Computed values

| Crystal | Symmetry | Functional | Resistivity times mean free path along worst axis [×10⁻¹⁶ Ω m²] |
|---|---|---|---|
| La-Sc-Au-Zn compound LaSc2Au4Zn | R-3m, #166 | DFT (r2SCAN) | 19.7 |